Computed values

Compound, Space group, Functional, Remark, Result
InHfTaO6, P42nm, r²SCAN, -, cell volume V 223.0 Å³; number of formula units Z 2; volume per atom 12.39 Å³
Ca2IrPd7Al2, Pmmm, r²SCAN, -, cell volume V (Z = 1) 192.5 Å³; volume per atom 16.04 Å³
Sc2Te3, Immm, r²SCAN, -, cell volume V (10 atoms) 308.0 Å³
LaCd2ZnP3, Cmcm, r2SCAN+rVV10, -, cell volume V (28 atoms) 639.2 Å³
FeIBr, Cm, r2SCAN+U, -, cell volume V (6 atoms) 184.3 Å³
AgI2Cl, Cmc21, r2SCAN+rVV10, -, cell volume V (16 atoms) 526.2 Å³
InO, I4/mmm, LDA, -, cell volume V (Z = 4) 139.4 Å³
Ti3Mo2Ni, P4/mmm, r²SCAN, -, cell volume V (6 atoms) 89.73 Å³
WTiO4, Pmma, SevenNet-l3i5 (machine-learned potential), doubtful: it relaxed to a cell whose proportions differ from the given one's by over 8%, cell volume V 155.0 Å³; number of formula units Z 2
TiSn3S4Te4, C2/m, optB88-vdW, -, cell volume V 694.3 Å³; number of atoms in the cell 24; volume per atom 28.93 Å³
Cu2HgSiSe2Te2, Ama2, PET-MAD-S 1.6 (machine-learned potential), -, cell volume V 811.5 Å³; number of atoms in the cell 32
PdAu2Ag2Sb, P-4m2, LDA, -, cell volume V (6 atoms) 119.5 Å³
TiO2-II, -, MACE-MPA-0 (machine-learned potential), -, cell volume V 126.9 Å³; number of atoms in the cell 12; volume per atom 10.57 Å³
TaWN2, Imm2, HSE, -, cell volume V (16 atoms) 165.4 Å³
SrY4Si3O13, P1, r²SCAN, -, cell volume V (Z = 2) 527.9 Å³
Zr6TaIn3C6Bi2, P-3m1, r2SCAN+rVV10, -, cell volume V 317.9 Å³; number of atoms in the cell 18
NiAl2, Fm-3m, PET-OMat-S (machine-learned potential), -, cell volume V 182.9 Å³; number of atoms in the cell 12
ordered CuTe0.25S0.75, Pmn21, r²SCAN, -, cell volume V (16 atoms) 301.8 Å³; volume per atom 18.86 Å³
PtTe, P42/mmc, PET-OMAD-S (machine-learned potential), -, cell volume V 105.2 Å³; number of atoms in the cell 4
C11H14N2O5, P21, r2SCAN+rVV10, -, cell volume V (Z = 2) 564.5 Å³
SrSiO3, Pm-3m, HSE, -, cell volume V 48.55 Å³; number of formula units Z 1; volume per atom 9.710 Å³
Cs2SeCl2Br4, I4/mmm, r2SCAN+D4, -, cell volume V 601.7 Å³; number of atoms in the cell 18; volume per atom 33.43 Å³
Cs2HgCl4, Pnma, HSEsol, -, cell volume V 1003 Å³; number of formula units Z 4
Rh2CuAl, Fm-3m, HISS, -, cell volume V (16 atoms) 205.0 Å³